First-principles data

orthorhombic Zn$_3$Y$_3$Ge (Imm2) by r2SCAN => Bader partial charge averaged over Y sites 1.57 e, Bader partial charge averaged over Zn sites -1.09 e, Bader partial charge averaged over Ge sites -1.41 e
orthorhombic PuLiKS$_3$ (Cmcm) by HSE06 => theoretical electronic band gap 1.6 eV
tetragonal AlLiO$_2$ (I$\bar{4}$2d), temperature: 300, mass of: Al, mass: 10.8 by Boltzmann equation in r²SCAN, with Al's mass set to 10.8 => share of κ$_{lat}$ due to interband phonon tunnelling at room temperature (r2SCAN, Boltzmann equation, mass substitution on one element) 1.00 %, four-phonon scattering fraction for heat-carrying modes at room temperature from the Boltzmann transport equation with r2SCAN and an altered atomic mass for one element 6.0 %, κ-weighted median phonon MFP at room temperature with mass substitution on one element (Boltzmann transport, r2SCAN meta-GGA) 40.3 nm, κ$_L$ along a at room temperature (BTE, r2SCAN, one element's mass modified) 29.53 W/(m·K), κ$_L$ along b at room temperature (r2SCAN, phonon BTE, modified mass for one element) 29.53 W/(m·K), phonon thermal conductivity in the c direction at room temperature from the BTE with r2SCAN force constants and one element assigned a different mass 38.57 W/(m·K)
trigonal Zn$_5$MgS$_3$Te$_3$ (P3m1) by TPSSh => theoretical lowest direct bandgap 1.003 eV
orthorhombic ScCuBaS$_3$ (Cmcm), K$_{Ba}$ center by HSE06 => transition level ε(0/1-) measured from the VBM 0.03 eV, transition level ε(0/1-) measured down from the CBM 1.74 eV
hexagonal AlNbTiC (P6$_3$mc) by r2SCAN => principal component of the electric field gradient at the carbon site 0.17 ×10²¹ V/m², quadrupole asymmetry parameter for carbon 0.00
ilmenite TiFeO$_3$ by PET-OMATPES (a learned potential that was trained on r²SCAN), at its own relaxed structure and not DFT's => E$_{form}$ -2.5 eV atom⁻¹ [experiment: formation enthalpy -1233.3 kJ/mol (ilmenite, 298 K)]
Be3CdTe4 (P-43m), on the lattice of Be3ZnTe4 by WC (remark: without LO-TO splitting) => highest-frequency Γ mode without LO–TO splitting 512 cm⁻¹
tetragonal Ag$_2$NiFe (P4mm), on the lattice of FeNiCu2 by PBEsol+SOC => N(E) within ~0.2 eV of E$_F$ 0.628 states/eV per atom, maximum local spin moment 2.273 μ_B, maximum absolute local orbital moment 0.047 μ_B
monoclinic PtSnHf$_2$Se$_8$ (P2/m), +2.4% uniaxial strain along [100], other dimensions held by SCAN+rVV10 => N(E) within ~0.4 eV of E$_F$ 0.219 states/eV per atom
LiZn2InTe4 (I-4) by HSE06 => total magnetic moment per atom 0.0 μ_B/atom
In2Ti2O7 (C2/m), Nb on Ti's site by r²SCAN with HSE06 band edges (remark: further charges may be stable) => ZPL for capture of a valence-band hole (initial charge state 0) 3.99 eV, relaxation energy for hole capture in charge state 0 0.69 eV, mean phonon energy of the q → q + 1 hole-capture transition with q = 0 90 meV, lower bound on the Huang–Rhys factor S for hole capture in charge state 0 7.6, classical barrier for nonradiative hole capture in charge state 0 3.97 eV, luminescence band maximum for radiative capture of a hole by the defect with charge 0 3.31 eV
orthorhombic CdGdCsS$_3$ (Cmcm) by r²SCAN+rVV10 => T$_N$ 3.4 K, T$_{MF}$ 8.8 K, θ$_{CW}$ -9.1 K, width of the magnon spectrum 0.65 meV, maximum magnon velocity 0.33 km/s
tetragonal Ga$_3$Pd$_4$CaSr$_2$ (P$\bar{4}$m2) by r2SCAN => real part of the dielectric constant at a wavelength of 633 nm -7.7, ε$_2$ at 633 nm 10
CaTiTeO6 (P312), Li on Ca's site, in the growth that favours it most by r²SCAN with HSE06 band edges => defect formation energy at the valence band maximum (q = +2) 1.81 eV, defect formation energy at the valence band maximum (q = 0) 2.80 eV, defect formation energy at the valence band maximum (q = -1) 3.88 eV
SrCa2SnSe4 (P2/m) by r²SCAN+rVV10 => elastic constant C$_{44}$ 42.7 GPa, elastic constant C$_{55}$ 42.7 GPa, elastic constant C$_{66}$ 31.3 GPa, elastic constant C$_{15}$ -14.0 GPa, elastic constant C$_{25}$ 13.4 GPa, elastic constant C$_{35}$ 0.7 GPa
LiRa2IO6 (Fm-3m) by r²SCAN shifted to the HSE06 gap => optical absorption edge at 10 μm⁻¹ (direct transitions only) 5.17 eV, α at 589 nm (direct transitions only) 0.00 per μm, ideal PCE at 0.5 μm absorber thickness (direct transitions only) 0.0 %
tetragonal GaInSb$_2$ (P$\bar{4}$m2) by PET-MAD-S 1.6 (machine-learned potential) => lowest zone-centre optic mode frequency (negative when imaginary) 41.02 cm⁻¹
orthorhombic CrAsS$_3$ (Pnma) by HSE06 => theoretical minimum direct energy gap 1.76 eV
tetragonal BiZnV (I4/mmm) by r2SCAN (remark: doubtful: the average over energy may be far from the value at the Fermi level itself, and can even change the other way) => N(E) within ~0.2 eV of E$_F$ 0.648 states/eV per atom
monoclinic Bi$_2$WO$_{10}$Te$_2$ (C2/c), electrons by r²SCAN + SOC => thermopower S with 1e+18 carriers/cm³ at 900 K -698 μV K⁻¹, thermopower S with 1e+19 carriers/cm³ at 900 K -500 μV K⁻¹, thermopower S with 1e+20 carriers/cm³ at 900 K -302 μV K⁻¹, thermopower S with 1e+21 carriers/cm³ at 900 K -109 μV K⁻¹
BaPdAgIn (R3m) by r²SCAN-L => atomic volume 28 Å³ per atom
CrAu4 (I4/m) by r2SCAN => mass density 16.31 g/cc, signed distance to the hull of all other phases (positive above) -5 meV atom⁻¹, energy of cohesion 3.49 eV atom⁻¹, N(E$_F$) 0.25 per eV per atom
rhombohedral Co$_2$Fe$_{15}$Nd$_2$ (R$\bar{3}$m) by r2SCAN => E$_{form}$ 0.1 eV atom⁻¹